DFT results

alpha-germanium monoselenide by G₀W₀@r2SCAN (with r2SCAN's spin-orbit coupling added) => calculated direct bandgap E_g,dir (G0W0 with SOC) 1.54 eV, smallest vertical gap minus band gap by single-shot GW including spin-orbit effects 0.00 eV
strontium niobium oxide (SrNb8O14) [Pbam] by derived from AMSET without the carriers' screening of phonons (r2SCAN's bands fitted to HSE06's, with spin-orbit coupling), and from the phonons' Boltzmann equation (r2SCAN) => ZT_max (p-type, T = 600 K, κ_ph scaled from 300 K) 0.073
intermetallic Ba3Au4Sn2 [C2/m] by DFT-r2SCAN => magnetization M 0.04 Bohr magnetons per atom
intermetallic Sc4PdAg3 [P4/mmm], (001) surface plane, Ag-terminated, with Sc, Ag, Sc and Ag beneath by DFT-r2SCAN => vacuum work function 4.06 eV
CaNa2P4O12 [P4/nbm], at a temperature of 600 K by DFT-r2SCAN => phonon frequency below which 50% of the heat is carried for a grain size of 100 nm 110 1/cm, phonon frequency below which 90% of the heat is carried for a grain size of 100 nm 553 1/cm
Se in place of Si at the interface of Al(001) on Si(001), 0.42×10¹⁴ per cm² by DFT-r2SCAN (remark: an idealized interface; this method failed its lab check) => change in n-type Schottky barrier height (doped − undoped) -0.07 eV
intermetallic Sc2AuIn [P4/mmm], at a pressure of 1 GPa by DFT-PBEsol (remark: without LO-TO splitting) => ω_max(Γ) 234 1/cm
Cs4Mg3H10 [Cmce] by DFT-r2SCAN => B_0 21 GPa
Ca2Pt2Al [Immm], +0.75% uniaxial strain along [001] by DFT-r2SCAN => first-shell Al bond distance (max.) 2.514 Å, mean ε_trans -0.139 %
HfZrO4 [I41md] by DFT-r2SCAN => c_v at 298 K 0.339 J g⁻¹ K⁻¹
Nb(100) on a MgO(100) substrate by r2SCAN+rVV10 => smallest cross-interface atomic separation 2.44 Å, interfacial dipole 1.96 eV
AlSb(110) on a Ba5Sb4(201) substrate, lattice match 2 by r2SCAN+rVV10 => work of separation per unit area 0.996 J/m², smallest cross-interface atomic separation 2.65 Å, interfacial dipole 1.41 eV
CaK2I4 [C2/m], on the lattice of CaTl2I4 by DFT-r2SCAN => B_0 12 GPa
intermetallic V2Pt3Pd [Pmm2] by SevenNet-0 (machine-learned potential) => enthalpy of formation -0.48 eV per atom
titanium tin fluoride (TiSnF6) [C2/c] by DFT-r2SCAN => average net Bader charge per Ti atom 2.54 e, average net Bader charge per Sn atom 1.71 e, average net Bader charge per F atom -0.71 e
tantalum phosphide (Ta5P4) [I4/m] by DFT-r2SCAN => interband ε_2 averaged over 800–2500 nm 36
cobalt niobium oxide (CoNbO4) [C2/m] by an optimally tuned hybrid with spin-orbit coupling => calculated bandgap energy 1.64 eV
intermetallic Ti3Cu2In3 [P-62m] by DFT-PBEsol => magnetization M 0.01 Bohr magnetons per atom
AlP(001) covered by ScAs by r2SCAN with HSE06 band edges (remark: this method failed a lab check: a barrier's change between two contacts on one III–V crystal; this method failed a lab check: a barrier's change between two nitrides or other such compounds on Si or Ge) => Schottky barrier height for electrons 1.05 eV, Schottky barrier height for holes 1.21 eV
Nb2Ba4TeO12 [R3m], at a temperature of 600 K by DFT-r2SCAN => κ_L 1.4 W m-1 K-1, isotopically pure lattice thermal conductivity 1.5 W m-1 K-1, lattice thermal conductivity including grain-boundary scattering (100 nm grains) 1.3 W m-1 K-1, lattice thermal diffusivity α_L 0.54 mm²/s, C_V 2.68 MJ/(m³ K), heat-capacity-weighted relative anharmonic linewidth (% of phonon frequency) 5.3
aluminum chromium vanadium oxide (Al2Cr2V2O9) [P-3c1] by DFT-HSE06 => magnetization M 0.00 Bohr magnetons per atom
ZrHfGe2O8 [Cm], at a pressure of 20 GPa by DFT-PBEsol => minimum optical phonon frequency ω_min at the Γ point (imaginary modes negative) 78.71 1/cm, orientationally averaged electronic relative permittivity ε_r,∞ 4.158, isotropically averaged refractive index n(λ → ∞) 2.039
tetradymite-type Sb2Te2Se [R-3m], N on Se's site, in the growth that favours it most by r2SCAN+rVV10 with HSE06 band edges => formation energy in the 0 charge state with the Fermi level at the valence band maximum 2.89 eV, formation energy in the -1 charge state with the Fermi level at the valence band maximum 2.89 eV
PaSBr3 [C2/m] by r2SCAN+rVV10 shifted to the HSE06 gap => zero-frequency electronic refractive index 2.35, ion-clamped dielectric constant 5.53, index of refraction n for 589 nm light 2.59, long-wavelength birefringence 0.333, birefringence (λ = 589 nm) 0.484, optical absorption edge at 1 μm⁻¹ (direct transitions only) 2.73 eV
potassium zinc indium bromide (KZnInBr4) [P21/m] by r2SCAN+rVV10 => potassium electric field gradient (V_zz) -1.11 ×10²¹ V/m², η_Q(K) 0.47, K quadrupolar coupling magnitude 1.62 MHz, frequency of the uppermost K NQR line 0.841 MHz, zinc electric field gradient (V_zz) 1.10 ×10²¹ V/m², η_Q(Zn) 0.79
vanadium nickel boride (V2Ni8B) [Immm] by DFT-r2SCAN => magnetization M 0.03 Bohr magnetons per atom
ZnPS3/PtSe2 van der Waals heterostructure by r2SCAN+rVV10 with HSE06 band edges => conduction band offset E_c(top layer) − E_c(bottom layer) 0.711 eV
NdS2 [P21/c] by DFT-r2SCAN (remark: 4f levels left out) => E above hull 0.0 meV atom⁻¹, mass density 5.20 g/cm3; vs measured: NdS2 (tetragonal): density = 5.34 g/cm³
yttrium tin selenide (Y2SnSe4) [C2/m] by DFT-r2SCAN => static k value 40.7
cesium rhodium neptunium sulfide (CsRhNpS3) [P21/m] by r2SCAN+rVV10 => calculated bandgap energy 0.00 eV
Cs3VO4 [Pnma] by DFT-r2SCAN => V–O nearest-neighbor distance 1.71 Å, Cs–O nearest-neighbor distance 2.92 Å
cadmium rhodium oxide (CdRh2O4) [Fd-3m] by DFT-r2SCAN => mean Cd on-site force constant 143 N/m, mean Rh on-site force constant 499 N/m, mean O on-site force constant 240 N/m